First-principles data

monoclinic Ta2SnO6 (C2/m), (110) facet, thickness t = 10.6 Å | BEEF-vdW | valence band maximum below the vacuum level 7.45 eV